Task: estimate the r²SCAN+rVV10 result for amorphous Zn50Ge30W20 oxide (remark: a learned potential made the glass; this method failed its lab check; its conductivities tend to be low).
Answer: Allen-Feldman thermal conductivity at 100 K 0.370 W/(m K), Allen-Feldman thermal conductivity at 150 K 0.469 W/(m K), Allen-Feldman thermal conductivity at 200 K 0.531 W/(m K), Allen-Feldman thermal conductivity at 250 K 0.575 W/(m K), Allen-Feldman thermal conductivity at 400 K 0.647 W/(m K) and Allen-Feldman thermal conductivity at 500 K 0.671 W/(m K)

Task: estimate the r²SCAN+rVV10 result for amorphous Hf90Ge5Te5 oxide (remark: a learned potential made the glass; this method failed its lab check; its conductivities tend to be low).
Answer: Allen-Feldman thermal conductivity at 600 K 0.962 W/(m K)

Task: estimate the r²SCAN+rVV10 result for amorphous InHfAlOx (In:Hf:Al = 57:25:18) (remark: a learned potential made the glass; this method failed its lab check; its conductivities tend to be low).
Answer: Allen-Feldman thermal conductivity at 600 K 0.871 W/(m K)

Q: What does r²SCAN+rVV10 give for amorphous Zn61Sn32Al7 oxide (remark: a learned potential made the glass; this method failed its lab check; its conductivities tend to be low)?
A: The Allen-Feldman thermal conductivity at 100 K is 0.454 W/(m K), the Allen-Feldman thermal conductivity at 150 K is 0.597 W/(m K), the Allen-Feldman thermal conductivity at 200 K is 0.695 W/(m K), the Allen-Feldman thermal conductivity at 250 K is 0.762 W/(m K), the Allen-Feldman thermal conductivity at 400 K is 0.865 W/(m K) and the Allen-Feldman thermal conductivity at 500 K is 0.895 W/(m K).